Computed values

Ca2SCl2 (No. 166) / HSE06+D3 / unit cell volume (hexagonal axes, Z = 3) 392.9 Å³
Hf3Ti3Mo2N8 (No. 10) / SOGGA / unit cell volume 163.1 Å³ / number of formula units Z 1
Ba4Np3S10 (No. 139) / r2SCAN+rVV10 / unit cell volume 992.8 Å³ / number of atoms in the cell 34 / volume per atom 29.20 Å³
Sr2CaMgCl8 (No. 47) / PET-OMat-S (machine-learned potential) / unit cell volume (Z = 1) 359.6 Å³
KYMgCl6 (P312) / r2SCANh / unit cell volume (Z = 1) 241.4 Å³
TiMo2 (I4/mmm) / MACE-MPA-0 (machine-learned potential) / unit cell volume 95.32 Å³ / number of formula units Z 2 / volume per atom 15.89 Å³
WTi4C5 (R-3m) / PET-OMat-S (machine-learned potential) / unit cell volume (hexagonal axes) 307.3 Å³ / number of formula units Z 3
CoPt3Al6 (No. 156) / SevenNet-0 (machine-learned potential) / unit cell volume (Z = 1) 156.7 Å³
GaInO3 (No. 155) / SevenNet-l3i5 (machine-learned potential) / unit cell volume (hexagonal axes) 349.4 Å³ / number of formula units Z 6 / volume per atom 11.65 Å³
Ta7Cr (No. 166) / r2SCAN / unit cell volume (hexagonal axes, Z = 3) 414.5 Å³ / volume per atom 17.27 Å³
CaCdF2Cl2 (P2/m) / r2SCAN+D3(BJ) / unit cell volume (12 atoms) 234.9 Å³ / volume per atom 19.58 Å³
Ru4Ir5 (No. 139) / r2SCAN / unit cell volume (18 atoms) 249.8 Å³
RhCuAl4 (P4/mmm) / PBE / unit cell volume 100.9 Å³ / number of formula units Z 1
CoVTe2 (No. 14) / r2SCAN+rVV10 / unit cell volume (16 atoms) 363.0 Å³
La2PtNiZn4 (No. 38) / PBEsol / unit cell volume 299.8 Å³ / number of formula units Z 2
NeWS2 (No. 187) / r2SCAN+rVV10 / unit cell volume 75.92 Å³ / number of formula units Z 1
Pd2Co2GeSi (No. 187) / r2SCAN (remark: not the ground state; doubtful) / unit cell volume 79.42 Å³ / number of formula units Z 1
RuRhAl5Si (No. 187) / r2SCAN / unit cell volume (Z = 1) 119.4 Å³ / volume per atom 14.92 Å³
TlIn5Zr2(BO3)8 (No. 148) / r2SCAN / unit cell volume (hexagonal axes) 1364 Å³ / number of formula units Z 3 / volume per atom 11.37 Å³
Mo2O3 (No. 167) / PBEsol / unit cell volume (hexagonal axes, 30 atoms) 309.2 Å³
VNiCu (No. 44) / PET-OMat-S (machine-learned potential) / unit cell volume (Z = 2) 70.71 Å³ / volume per atom 11.78 Å³
Ge2Te3 (No. 162) / r2SCAN+rVV10 / unit cell volume (Z = 2) 336.0 Å³
YNbO4 (P21/c) / r2SCAN / unit cell volume (12 atoms) 157.4 Å³
Ca2Cd3Se4Te (No. 8) / PBEsol / unit cell volume (Z = 2) 492.9 Å³ / volume per atom 24.65 Å³
Li3BN2 (No. 139) / r2SCAN+rVV10 / unit cell volume 118.7 Å³ / number of formula units Z 2
MgZrIrCo (No. 216) / r2SCAN / unit cell volume (16 atoms) 247.5 Å³ / volume per atom 15.47 Å³
Cs2YBiS4 (No. 10) / PBEsol / unit cell volume (8 atoms) 230.8 Å³
DyGa3 (No. 221) / r2SCAN / unit cell volume (4 atoms) 75.72 Å³ / volume per atom 18.93 Å³
RbBaCO3F (No. 187) / PBEsol / unit cell volume 130.7 Å³ / number of atoms in the cell 7 / volume per atom 18.67 Å³
RbKAs2F8 (C2) / BEEF-vdW / unit cell volume 472.1 Å³ / number of formula units Z 2
C12H12CuN2O6 (No. 9) / r2SCAN+rVV10 / unit cell volume (Z = 4) 1284 Å³ / volume per atom 9.730 Å³
HfAgGe2 (No. 129) / PET-OMat-S (machine-learned potential) / unit cell volume 144.8 Å³ / number of formula units Z 2 / volume per atom 18.10 Å³